Within r2SCAN, cubic SnMoO₄ (P2₁3) is found to have a unit cell volume of 393.8 Å³ and a number of formula units Z of 4.